First-principles data

r2SCAN+rVV10 run on GdCI (C2/m) finished: electronic density of states at the Fermi level N(EF) = 0.21 per eV per atom
r2SCAN+rVV10 run on BaSn5Te7 (Cmcm) finished: electronic density of states at the Fermi level N(EF) = 0.47 per eV per atom
r²SCAN run on Ta4CN3 (Pm-3m) finished: electronic density of states at the Fermi level N(EF) = 0.39 per eV per atom
r²SCAN run on Mg8Pt6Sb (R-3) finished: electronic density of states at the Fermi level N(EF) = 0.41 per eV per atom
r²SCAN run on BaMg3Pd (Pm-3m) finished: electronic density of states at the Fermi level N(EF) = 0.58 per eV per atom
r2SCAN+rVV10 run on Eu4P2I3 (P-3m1) finished: electronic density of states at the Fermi level N(EF) = 1.32 per eV per atom
r²SCAN run on Co3InGe2 (P6/mmm) finished: electronic density of states at the Fermi level N(EF) = 0.33 per eV per atom
r2SCAN+rVV10 run on BaCaRhGa (R3m) finished: electronic density of states at the Fermi level N(EF) = 0.68 per eV per atom
r²SCAN run on Pd6CuAg2 (Fmmm) finished: electronic density of states at the Fermi level N(EF) = 0.76 per eV per atom
r²SCAN run on Sc6IrCu2 (Immm) finished: electronic density of states at the Fermi level N(EF) = 0.78 per eV per atom
r²SCAN run on Sr2MgRhZn6 (R-3m) finished: electronic density of states at the Fermi level N(EF) = 0.51 per eV per atom
r²SCAN run on Ca8Ir2Pd (Cm) finished: electronic density of states at the Fermi level N(EF) = 0.62 per eV per atom